First-principles data

Calculations on CaLa₂InN (P4/mmm, tetragonal) with r²SCAN+rVV10 yield a d_NN(Ca–N) of 2.47 angstrom, a d_NN(La–N) of 2.56 angstrom and a d_NN(La–In) of 3.55 angstrom.
Calculations on Rb₂CdP₂Se₆ (P2₁/c, monoclinic) with r²SCAN+rVV10 yield a d_NN(P–Se) of 2.18 angstrom, a d_NN(Cd–Se) of 2.78 angstrom and a d_NN(Rb–Se) of 3.45 angstrom.
Calculations on Rb₂Cu₂PdBr₆ (C2/m, monoclinic) with r²SCAN+rVV10 yield a d_NN(Cu–Br) of 2.33 angstrom, a d_NN(Pd–Br) of 2.46 angstrom and a d_NN(Rb–Br) of 3.41 angstrom.
With r²SCAN, we obtain for La2Pt3Ga2 (Cmcm) a d_NN(Pt–Ga) of 2.58 angstrom and a d_NN(La–Pt) of 2.96 angstrom.
Calculations on AgAu6Zn2 (P-62m) with r²SCAN yield a d_NN(Au–Zn) of 2.65 angstrom and a d_NN(Ag–Au) of 2.83 angstrom.
Calculations on Ca₂LaPaSe₆ (R3, rhombohedral) with r²SCAN+rVV10 yield a d_NN(Pa–Se) of 2.77 angstrom, a d_NN(Ca–Se) of 2.89 angstrom and a d_NN(La–Se) of 2.94 angstrom.
Calculations on DySbI₆ (C2, monoclinic) with r²SCAN+rVV10 yield a d_NN(Dy–I) of 3.02 angstrom and a d_NN(Sb–I) of 3.02 angstrom.
Calculations on Li₅SbS₄Cl₂ (Amm2, orthorhombic) with r²SCAN yield a d_NN(Li–Cl) of 2.34 angstrom and a d_NN(Sb–S) of 2.34 angstrom.
With r²SCAN, we obtain for Cu₂CdB₂O₆ (P2₁/c, monoclinic) a d_NN(B–O) of 1.33 angstrom, a d_NN(Cu–O) of 1.84 angstrom and a d_NN(Cd–O) of 2.24 angstrom.
Calculations on Pd₃AuIn (Cmcm, orthorhombic) with r²SCAN yield a d_NN(Pd–In) of 2.75 angstrom, a d_NN(Pd–Au) of 2.77 angstrom and a distance between nearest palladium atoms of 2.77 angstrom.
With r²SCAN, we obtain for PdCuAl₂ (P4/mmm, tetragonal) a d_NN(Cu–Al) of 2.60 angstrom and a d_NN(Pd–Al) of 2.60 angstrom.
Calculations on Sn₆PTe₃S₂ (C2/m, monoclinic) with r²SCAN+rVV10 yield a d_NN(Sn–P) of 2.82 angstrom, a d_NN(Sn–S) of 2.88 angstrom and a d_NN(Sn–Te) of 3.07 angstrom.
With r²SCAN, we obtain for AgIn₆Sn₃ (P2₁/m, monoclinic) a d_NN(Ag–In) of 2.84 angstrom, a d_NN(In–Sn) of 2.98 angstrom and a distance between nearest tin atoms of 3.05 angstrom.
Calculations on MgMo₃S₄ (P-1, triclinic) with r²SCAN yield a d_NN(Mo–S) of 2.40 angstrom and a d_NN(Mg–S) of 2.44 angstrom.
With r²SCAN+U, we obtain for KCuNiF₆ (Imma, orthorhombic) a d_NN(Cu–F) of 1.88 angstrom, a d_NN(Ni–F) of 1.95 angstrom and a d_NN(K–F) of 2.80 angstrom.
With r²SCAN+rVV10, we obtain for C₈H₉NS (P2₁/c, monoclinic) a d_NN(H–N) of 1.01 angstrom, a d_NN(C–H) of 1.08 angstrom, a d_NN(C–N) of 1.32 angstrom, a distance between nearest carbon atoms of 1.39 angstrom and a d_NN(C–S) of 1.67 angstrom.
Calculations on K₂Ag₂SrCl₆ (C2/m, monoclinic) with r²SCAN+rVV10 yield a d_NN(Ag–Cl) of 2.44 angstrom, a d_NN(Sr–Cl) of 2.86 angstrom and a d_NN(K–Cl) of 3.07 angstrom.
With r²SCAN, we obtain for Ca3(SeO3)2Cl2 (C2) a d_NN(Se–O) of 1.68 angstrom, a d_NN(Ca–O) of 2.31 angstrom and a d_NN(Ca–Cl) of 2.90 angstrom.
Calculations on Ta₆Mn₅Ru (Immm, orthorhombic) with r²SCAN yield a d_NN(Ta–Mn) of 2.62 angstrom and a d_NN(Ta–Ru) of 2.68 angstrom.
With r²SCAN, we obtain for LaAu2ZnGa (I-4m2) a d_NN(Au–Ga) of 2.59 angstrom, a d_NN(Au–Zn) of 2.59 angstrom and a d_NN(La–Au) of 3.37 angstrom.
With r²SCAN, we obtain for SrLa2PtO5 (P4/mbm) a d_NN(Pt–O) of 2.00 angstrom, a d_NN(La–O) of 2.32 angstrom and a d_NN(Sr–O) of 2.94 angstrom.
Calculations on NaPu₃Br₈ (R-3m, rhombohedral) with r²SCAN+rVV10 yield a d_NN(Na–Br) of 2.95 angstrom and a d_NN(Pu–Br) of 2.96 angstrom.
Calculations on AlI₂Cl (Cm, monoclinic) with r²SCAN+rVV10 yield a d_NN(Al–Cl) of 2.10 angstrom and a d_NN(Al–I) of 2.47 angstrom.
With r²SCAN, we obtain for AgCu₃S₂ (Ibam, orthorhombic) a d_NN(Cu–S) of 2.13 angstrom and a d_NN(Ag–S) of 2.65 angstrom.